- Co3Ga in Fm-3m, No. 225: DFT-LDA total spin moment 3.56 μB per formula unit
- scheelite-type sodium perrhenate: HSE06 hybrid DFT magnetic moment 0.00 μB/formula unit
- Li6Cd3Tl in P21/m, No. 11: r2SCAN meta-GGA magnetic moment 0.00 μB/formula unit
- Sr2CoPO6 in Fm-3m, No. 225: PBEsol+SOC (remark: another spin order may be lower) total magnetic moment 3.99 μB per formula unit
- K3NaRu2O8 in P-3m1, No. 164: r2SCAN meta-GGA net magnetic moment 0.00 μB per formula unit
- HfSiF8 in P21, No. 4: r2SCAN+rVV10 total spin moment per formula unit 0.00 μB
- Mg2Cr2O7 in P-1, No. 2: r2SCAN+U magnetic moment 2.00 μB/formula unit
- yttrium borate in R-3c, No. 167: GGA-PBEsol total spin moment per formula unit 0.00 μB
- CsCo2Se2 in I4/mmm, No. 139: r2SCAN meta-GGA magnetic moment 0.00 μB per formula unit
- Cs4CdC16 in P-3m1, No. 164: GGA-PBEsol net magnetic moment 0.00 μB per formula unit
- strontia in R3m, No. 160: r2SCAN meta-GGA net magnetic moment per formula unit 0.00 μB
- RhPtNiGa in F-43m, No. 216: r2SCAN meta-GGA (remark: another spin order may be lower) total magnetic moment 1.12 μB/formula unit
- Sc4Co7Ge6 in Im-3m, No. 229: GGA-PBE magnetic moment 0.00 μB per formula unit
- PbSnTa2S4 in P-3m1, No. 164: GGA-PBE total magnetic moment 0.00 μB/formula unit
- CdZn4Be3Se8 in Cmm2, No. 35: r2SCAN meta-GGA magnetic moment 0.00 μB/formula unit
- La2Ru3Zn14 in R-3m, No. 166: r2SCAN meta-GGA total spin moment 0.00 μB/formula unit
- InSiTe3 in P-31m: rev-vdW-DF2 magnetic moment 0.00 μB/formula unit
- SrTlIn3 in I-4m2, No. 119: r2SCAN meta-GGA total magnetic moment 0.00 μB per formula unit
- LiCu5Si2 in P4/mmm, No. 123: r2SCAN meta-GGA magnetic moment per formula unit 0.00 μB
- Rb4SnO4 in P21/c, No. 14: r2SCAN meta-GGA net moment per formula unit 0.00 μB
- MnCrNbO6 in P42nm, No. 102: r2SCAN+U net moment per formula unit 0.00 μB
- nickel metavanadate in Cmmm, No. 65: HSE06 hybrid DFT (remark: another spin order may be lower) total spin moment 2.00 μB per formula unit
- YRh2Si in P63/mmc, No. 194: GGA-PBEsol magnetic moment 0.00 μB per formula unit
- FeCu in P4/mmm, No. 123: GGA-PBE magnetic moment 2.56 μB per formula unit